Formula	Space group	Functional	Result
Ca4LuO(BO3)3	Cm	r²SCAN	elastic tensor component C11 189 GPa; elastic tensor component C12 74.6 GPa; elastic tensor component C13 84.9 GPa; elastic tensor component C22 193 GPa; elastic tensor component C23 72.4 GPa; elastic tensor component C33 169 GPa
cubic cesium heptafluoroxenate(VI)	P2₁3	r²SCAN	elastic tensor component C11 24.9 GPa; elastic tensor component C12 11.6 GPa; elastic tensor component C44 7.2 GPa